Zr6PtPd (Pm-3, no. 200) / DFT-r2SCAN / unit cell volume (Z = 1): 162.6 Å³
VMoIrRh (Pmmm) / MS-PBEl / cell volume: 56.09 Å³ / number of formula units Z: 1
SrAgSeBr (P4/nmm, no. 129) / PBEsol+D3(BJ) / unit cell volume (Z = 2): 188.2 Å³
Co8ScO4(PO4)3F4 (P1, no. 1) / r²SCAN+U / unit-cell volume (Z = 1): 363.8 Å³
TiMoSi2C4 (P3m1, no. 156) / mBEEF / conventional cell volume: 92.78 Å³ / number of formula units Z: 1
Pd2Ag (I4/mmm, no. 139) / rMS-RPBEl / unit cell volume (Z = 2): 93.21 Å³ / volume per atom: 15.54 Å³
TaNbNi (Ima2, no. 46) / DFT-r2SCAN / unit-cell volume: 186.2 Å³ / number of atoms in the cell: 12
In2AsP (Cm, no. 8) / GFN1-xTB (tight binding) / unit cell volume: 435.8 Å³ / number of formula units Z: 4
Cd2SbCl (R3m) / DFT-r2SCAN / cell volume V (hexagonal axes, 12 atoms): 399.3 Å³
In6AlN3As4 (R3m, no. 160) / DFT-PBEsol / volume of the conventional unit cell (hexagonal axes, 42 atoms): 729.3 Å³ / volume per atom: 17.36 Å³
C17H18O3S (P-1) / r²SCAN+rVV10 / conventional cell volume (78 atoms): 703.6 Å³
ZnSc8Hf6N15 (R3m, no. 160) / DFT-r2SCAN / conventional cell volume (hexagonal axes): 1038 Å³ / number of atoms in the cell: 90
strontium tellurate (Pbcn, no. 60) / PBE0 / volume of the conventional unit cell: 369.6 Å³ / number of formula units Z: 4 / volume per atom: 15.40 Å³
Rh4As4Se3S (Cm, no. 8) / MACE-MPA-0 (machine-learned potential) / unit cell volume: 440.5 Å³ / number of formula units Z: 2 / volume per atom: 18.35 Å³
CaLa5Si12ON21 (P1, no. 1) / DFT-HSE06 / cell volume V (40 atoms): 498.0 Å³ / volume per atom: 12.45 Å³
B2 CoGa / DFT-PBEsol / volume of the unit cell: 22.90 Å³ / number of atoms in the cell: 2